Simulation summary

F-43m AlSb(100) on P4/nmm BaHCl(001) was studied in r2SCAN+rVV10, where its work of separation equals 0.51 J/m², its shortest distance across equals 2.41 Å and its interface dipole equals 1.24 eV. Within r2SCAN+rVV10, a WC(101̄0) (P6̄m2)/Cu₂ZnSiTe₄(001) (I4̄2m) junction (remark: this method failed a lab check: work of separation) is found to have a work of separation of 1.10 J/m². an Ag(100) (Fm3̄m)/Al₂O₃(100) (C2/m) junction was studied in r2SCAN+rVV10 (remark: this method failed a lab check: work of separation), where its work of separation equals 0.627 J/m². Within r2SCAN+rVV10, a MgF₂(100) (P4₂/mnm)/CaMg₂Bi₂(101̄1) (P3̄m1) junction is found to have a work of separation of 0.62 J/m², a shortest distance across of 2.00 Å and an interface dipole of 0.25 eV. a Mg(0001) (P6₃/mmc)/Ta(110) (Im3̄m) junction was studied in r2SCAN+rVV10, where its work of separation equals 2.73 J/m², its shortest distance across equals 2.94 Å and its contact potential equals -1.05 eV. Within r2SCAN+rVV10, Cm B4C(010) on I-42d AgInTe2(110) is found to have a work of separation of 1.72 J/m², a shortest distance across of 2.13 Å and an interface dipole of -0.36 eV. Cmcm BaPd(010) on I4/mcm Mo5Si3(110) was studied in r2SCAN+rVV10, where its work of separation equals 1.90 J/m², its shortest distance across equals 2.42 Å and its contact potential equals -2.75 eV. I4/mmm In(101) on P4/nmm LaSF(101), fit 3 was studied in r2SCAN+rVV10 (remark: this method failed a lab check: work of separation), where its work of separation equals 0.512 J/m². a CoAl(110) (Pm3̄m)/BAs(110) (F4̄3m) junction was studied in r2SCAN+rVV10 (remark: this method failed a lab check: work of separation), where its work of separation equals 2.50 J/m². Fd-3m ZrW2(111) on P63/mmc Ru(0001) was studied in r2SCAN+rVV10, where its work of separation equals 6.01 J/m², its shortest distance across equals 2.65 Å and its contact potential equals -0.0837 eV. Within r2SCAN+rVV10, a RbHoO₂(0001) (R3̄m)/Si₃N₄(112̄0) (P6₃/m) junction is found to have a work of separation of 0.769 J/m², a shortest distance across of 2.96 Å and an interface dipole of -6.23 eV. Within r2SCAN+rVV10, a SrH₂(001) (Pnma)/CdS(110) (F4̄3m) junction is found to have a work of separation of 0.768 J/m², a shortest distance across of 1.87 Å and an interface dipole of -1.74 eV. P63/mmc MoTe2(0001) on P-3m1 Ge2Sb2Te5(0001) was studied in r2SCAN+rVV10, where its work of separation equals 0.275 J/m², its shortest distance across equals 3.79 Å and its interface dipole equals -0.00893 eV. Within r2SCAN+rVV10, P63/mmc NiSb(10-10) on Fm-3m HfN(100) is found to have a work of separation of 1.60 J/m², a shortest distance across of 2.86 Å and a contact potential of 2.55 eV. Within r2SCAN+rVV10, an InSe(0001) (P6̄m2)/Al₄C₃(0001) (R3̄m) junction is found to have a work of separation of 0.33 J/m², a shortest distance across of 3.15 Å and an interface dipole of 0.10 eV. Within r2SCAN+rVV10, a Bi(011̄2) (R3̄m)/SrGeTeO₆(112̄2) (P312) junction (remark: this method failed a lab check: work of separation) is found to have a work of separation of 0.64 J/m². a CaWO₄(001) (I4₁/a)/Sb₂S₃(100) (Pnma) junction was studied in r2SCAN+rVV10, where its work of separation equals 0.263 J/m², its shortest distance across equals 2.70 Å and its interface dipole equals 0.206 eV. a TiSi(001) (Pnma)/RbN₃(100) (I4/mcm) junction was studied in r2SCAN+rVV10 (remark: this method failed a lab check: work of separation), where its work of separation equals 1.01 J/m². CuPd(110) on YF3(010) (β-YF3 structure) was studied in r2SCAN+rVV10 (remark: this method failed a lab check: a work of adhesion's change between two substrates), where its work of separation equals 0.47 J/m², its work of adhesion (at most twice the metal's surface energy) equals 0.47 J/m² and its contact angle equals 139 degrees. Within r2SCAN+rVV10, P-62m Pt2Ge(10-10) on I4/mcm W5Si3(110) is found to have a work of separation of 4.24 J/m², a shortest distance across of 2.34 Å and a contact potential of 0.435 eV. Within r2SCAN+rVV10, P6/mmm YB2(11-20) on Fd-3m ZnFe2O4(100) (remark: this method failed a lab check: work of separation) is found to have a work of separation of 4.07 J/m². Within r2SCAN+rVV10, a BeS(110) (F4̄3m)/Bi₂O₂Se(103) (I4/mmm) junction is found to have a work of separation of 0.630 J/m², a shortest distance across of 1.55 Å and an interface dipole of 1.24 eV. Within r2SCAN+rVV10, Mo(110) on MoN(0001) (δ-MoN structure) is found to have a work of separation of 4.98 J/m², a work of adhesion (at most twice the metal's surface energy) of 4.98 J/m², a contact angle of 61 degrees and a spacing of 0.98 Å. Within r2SCAN+rVV10, a LiF(100) (Fm3̄m)/WSe₂(0001) (P6₃/mmc) junction is found to have a work of separation of 0.300 J/m², a shortest distance across of 3.07 Å and an interface dipole of -0.109 eV.